S [P3221]
functional: PBE+D3(BJ)
unit cell volume (3 atoms): 71.51 Å³

rhombohedral CsBrF₂ [#166]
functional: AM05
conventional cell volume (hexagonal axes, Z = 3): 389.9 Å³

Fe5Ni3 [P4/mmm]
functional: r2SCAN
unit cell volume (Z = 1): 91.04 Å³

Li2CrF6 [P42/mnm]
functional: r²SCAN+U
unit-cell volume (18 atoms): 183.4 Å³

tetragonal YScPtAu [#99]
functional: r2SCAN
cell volume (Z = 1): 81.04 Å³

defect chalcopyrite zinc aluminum telluride
functional: PBEsol
conventional cell volume (Z = 2): 419.4 Å³
volume per atom: 29.96 Å³

monoclinic V₃W₂ [#12]
functional: BEEF-vdW
unit cell volume: 290.9 Å³
number of formula units Z: 4

trigonal TaWNb₂S₈ [#156]
functional: r²SCAN+D3(BJ)
unit cell volume: 229.8 Å³
number of atoms in the cell: 12
volume per atom: 19.15 Å³

cubic RbNa₂Si₁₇ [#227]
functional: r2SCAN
conventional cell volume (Z = 8): 3206 Å³

rhombohedral HfSe₂ (hafnium(IV) selenide) [#166]
functional: r²SCAN+rVV10
volume of the unit cell (hexagonal axes, Z = 3): 232.6 Å³

tetragonal TiRu₂Al₃ [#123]
functional: r2SCAN
unit cell volume (Z = 1): 85.70 Å³

rhombohedral GaAlO₃ [#167]
functional: PBE
unit cell volume (hexagonal axes, Z = 6): 285.8 Å³

monoclinic HgCd₂O₃ [#12]
functional: r2SCAN
unit cell volume (12 atoms): 176.9 Å³

trigonal RbTlTeCl₆ [#163]
functional: r²SCAN+rVV10
cell volume V: 595.3 Å³
number of formula units Z: 2
volume per atom: 33.07 Å³

monoclinic SbS₂ [#12]
functional: optB86b-vdW
unit-cell volume (24 atoms): 564.5 Å³

rock salt mercuric telluride
functional: r²SCAN+rVV10
conventional cell volume: 220.9 Å³
number of formula units Z: 4